DFT results

| compound | space group | method | remark | result |
|---|---|---|---|---|
| Ca₃La₂Co₆ | R3̄m, rhombohedral | r2SCAN+rVV10 | - | conventional cell volume (hexagonal axes, Z = 3) 781.1 Å³; volume per atom 23.67 Å³ |
| KNaBa₂V₂O₈ | P3̄m1, trigonal | DFT-r2SCAN | - | unit-cell volume 225.7 Å³; number of formula units Z 1 |
| Li₄TaRh₃O₈ | R3̄m, rhombohedral | DFT-PBEsol | - | unit cell volume (hexagonal axes) 462.2 Å³; number of atoms in the cell 48 |
| kesterite Cu2ZnGeS4 | I-4 | DFT (LDA) | - | conventional cell volume 283.4 Å³; number of atoms in the cell 16 |
| HfZrTi2O8 | C2/m | MACE-MPA-0 (machine-learned potential) | - | cell volume 284.2 Å³; number of formula units Z 2 |
| low quartz (silicon(IV) oxide) | - | DFT-PBE | - | unit cell volume 120.0 Å³; number of formula units Z 3 |
| LaSnO₂Br | I4mm, tetragonal | DFT-PBEsol | - | unit cell volume 197.6 Å³; number of atoms in the cell 10 |
| K2SrO2 | P-3m1 | SevenNet-l3i5 (machine-learned potential) | doubtful: it relaxed to a cell whose proportions differ from the given one's by over 8% | unit cell volume 129.5 Å³; number of atoms in the cell 5 |
| In₂SSe₂ | Imm2, orthorhombic | DFT-PBEsol | - | cell volume 276.7 Å³; number of formula units Z 2; volume per atom 27.67 Å³ |
| PdGaO2 | R-3m | DFT-PBE | - | unit cell volume (hexagonal axes) 140.6 Å³; number of atoms in the cell 12 |
| Ga6AsBi5 | C222 | DFT-r2SCAN | - | cell volume V 726.9 Å³; number of formula units Z 2; volume per atom 30.29 Å³ |
| B2 RhHf | - | DFT-PBEsol | - | volume of the unit cell 33.75 Å³; number of formula units Z 1 |
| RbAlBiH | P3m1, trigonal | DFT-r2SCAN | - | unit-cell volume 112.6 Å³; number of atoms in the cell 4 |
| TiSiO4 | I41/a | SevenNet-0 (machine-learned potential) | - | volume of the unit cell 217.7 Å³; number of formula units Z 4 |
| HfMn₂Ni₉ | P4/mmm, tetragonal | DFT-r2SCAN | - | unit cell volume 140.4 Å³; number of formula units Z 1 |
| VPdGa | P6₃/mmc, hexagonal | DFT (LDA) | not the ground state; doubtful | volume of the conventional unit cell (Z = 2) 81.43 Å³ |
| Zr₂AlB₆ | P6/mmm, hexagonal | DFT-r2SCAN | - | unit cell volume 87.39 Å³; number of formula units Z 1 |
| HfZr2TiN4 | C2 | DFT-r2SCAN | - | volume of the unit cell 364.2 Å³; number of atoms in the cell 32 |
| NdHfN₂ | R3̄m, rhombohedral | DFT-PBE | - | unit cell volume (hexagonal axes) 168.4 Å³; number of atoms in the cell 12 |
| Ni₃AuCu₂Sn₂ | Pm, monoclinic | revPBE | - | cell volume V 120.1 Å³; number of formula units Z 1; volume per atom 15.01 Å³ |
| gray arsenic | - | DFT-r2SCAN | it relaxed far from the starting structure | conventional cell volume (hexagonal axes) 171.1 Å³; number of atoms in the cell 6 |
| Ba2SnTiSe6 | Pmm2 | PET-MAD-S 1.6 (machine-learned potential) | - | volume of the unit cell 297.2 Å³; number of atoms in the cell 10 |
| PbNdO | P4/nmm, tetragonal | r2SCAN+rVV10 | - | cell volume 136.3 Å³; number of atoms in the cell 6; volume per atom 22.71 Å³ |
| wurtzite aluminum monophosphide | - | DFT-PBEsol | - | unit cell volume (4 atoms) 83.05 Å³ |
| Cr₄Zn₂CN | P3̄m1, trigonal | DFT-HSE06 | - | conventional cell volume 85.40 Å³; number of formula units Z 1; volume per atom 10.68 Å³ |
| C₁₂H₈AgN₅O₃ | C2, monoclinic | HSE06+D3(BJ) | - | volume of the unit cell (58 atoms) 641.2 Å³ |
| ordered Mg₁.₅Zn₀.₅AgF₅ | Cm, monoclinic | DFT (LDA) | - | volume of the conventional unit cell 384.8 Å³; number of atoms in the cell 32 |
| V₆Nb | R3̄, rhombohedral | PET-OMat-S (machine-learned potential) | - | cell volume V (hexagonal axes) 298.5 Å³; number of atoms in the cell 21 |
| Ba₂TiSnO₆ | Fm3̄m, cubic | rigid-ion Morse (force field) | - | cell volume V (Z = 4) 536.0 Å³ |
| Ba₃PbSbSe₂Br | Immm, orthorhombic | DFT-HSE06 | - | cell volume V (16 atoms) 597.7 Å³ |
| TiMo₇ | P4/mmm, tetragonal | SCAN+rVV10 | - | cell volume 124.0 Å³; number of formula units Z 1 |
| PtNi₃GeSi₃ | Pm, monoclinic | rVV10 | - | unit-cell volume 110.5 Å³; number of atoms in the cell 8; volume per atom 13.82 Å³ |